Calculated properties

Task: estimate the r2SCAN + SOC result for holes in Hf2InC MAX phase (remark: The undoped crystal's own electrons and holes change the coefficient by 10 μV/K or more up to 10²¹ per cm³ at 300 K, up to 10²¹ at 600 K and up to 10²¹ at 900 K, and the second set's often at heavier doping and lower temperature too. Those values hang on the overlap, and on giving electrons and holes the same relaxation time. r2SCAN can close a real gap).
Answer: peak relaxation-time-normalized power factor at 600 K 0.98 ×10¹⁰ W/(m K² s) and peak relaxation-time-normalized power factor at 900 K 2.9 ×10¹⁰ W/(m K² s)

Q: What does r2SCAN meta-GGA give for Mn3Se2S4 (P3m1)?
A: The modulus of rigidity (G) is 17 GPa and the modulus of elasticity is 42 GPa.

Task: estimate the r2SCAN+U, scaled to measurement result for ZnGeO3 (C2/c).
Answer: r²SCAN+U emission energy E_em of Mn²⁺ 1.87 eV

Q: What does r2SCAN meta-GGA give for CeNpS4 (P4/mmm)?
A: The ΔE_hull is 49 meV per atom, the cohesive energy of the solid is 5.30 eV per atom, the volumetric mass density is 6.04 g cm⁻³ and the ΔH_f (incl. SOC) is -1.936 eV per atom.

Task: estimate the HSE06 hybrid DFT result for ZrV5N6 (P-3m1).
Answer: DOS near E_F (about ±0.4 eV) 0.549 states/eV per atom

Task: estimate the r2SCAN+rVV10 result for InGaAs2 (001) [zincblende (100)] with a Mo2N (001) overlayer.
Answer: shortest nearest-neighbour distance across the interface 2.69 Å and dipole potential step across the interface -0.417 eV

Task: estimate the r2SCAN+rVV10 result for AlAs (100) with a VN (100) overlayer.
Answer: shortest nearest-neighbour distance across the interface 1.89 Å and dipole potential step across the interface -1.10 eV

Task: estimate the r2SCAN meta-GGA result for Rb2KTlF6 (C2/m).
Answer: average QTAIM atomic volume of Rb 27.6 Å³, average QTAIM atomic volume of K 18.7 Å³, average QTAIM atomic volume of Tl 14.9 Å³ and average QTAIM atomic volume of F 17.7 Å³

Task: estimate the r2SCAN meta-GGA result for CdHf2TeO8 (Cmmm).
Answer: average electron effective mass 0.64 m0

Q: What does r2SCAN with HSE06 band edges give for a Pm substitutional on Ir (Pm_Ir) in Ir2S3 (Pbcn) (under the most favorable growth conditions for the defect)?
A: The defect formation energy of the +2 charge state for E_F at the valence band edge is 3.38 eV, the defect formation energy of the +1 charge state for E_F at the valence band edge is 3.12 eV and the defect formation energy of the 0 charge state for E_F at the valence band edge is 3.05 eV.

Task: estimate the r2SCAN meta-GGA result for Sc3Au4Zn2In2 (P-3m1).
Answer: nearest-neighbour bond length d(Au–Zn) 2.59 Å, nearest-neighbour bond length d(Au–In) 2.78 Å and nearest-neighbour bond length d(Sc–Au) 2.87 Å

Task: estimate the r2SCAN+rVV10 with HSE06 band edges result for a film of Ta2C (0001) on CdP2 (100) (remark: this method failed a lab check: a barrier's change between two metals on one substrate).
Answer: φ_Bn 0.993 eV and φ_Bp 1.12 eV